r2SCAN+U gives MgNiScTaO6(10-10) in R3 (against: GaAs) (remark: a learned potential puts a cut that couldn't be used 0.26 J/m² lower) a VBM depth below vacuum (semi-local functional) of 6.78 eV and a surface EA (semi-local DFT) of 2.71 eV. r2SCAN+rVV10 predicts that the (101) surface of SrZrO3 (strontium zirconium trioxide) in Cmcm (remark: the crystal distorts in a learned potential) has a VBM depth below vacuum (semi-local functional) of 6.41 eV and a surface EA (semi-local DFT) of 2.30 eV. r2SCAN+rVV10 predicts that CsMgScSe3(010) in Cmcm has a VBM depth below vacuum (semi-local functional) of 3.24 eV and a surface EA (semi-local DFT) of 1.14 eV. r2SCAN+rVV10 predicts that the (130) surface of AlSiCN in Pmc21 has a VBM depth below vacuum (semi-local functional) of 4.62 eV and a surface EA (semi-local DFT) of 2.39 eV. r2SCAN+rVV10 gives Na2HgTe2(101) in Ibam (atoms: as cut) a VBM depth below vacuum (semi-local functional) of 4.61 eV and a surface EA (semi-local DFT) of 3.84 eV. r2SCAN+rVV10 predicts that Rb4Ca3WO8(10-10) in P63/mmc (remark: about 0.9 eV less on a face of like energy; a learned potential puts a cut that couldn't be used 0.06 J/m² lower) has a VBM depth below vacuum (semi-local functional) of 3.96 eV and a surface EA (semi-local DFT) of 1.33 eV. r2SCAN+rVV10 predicts that RaZn3Se4(10-10) in P3121 (remark: about 0.4 eV more on a face of like energy) has a VBM depth below vacuum (semi-local functional) of 5.50 eV and a surface EA (semi-local DFT) of 3.86 eV.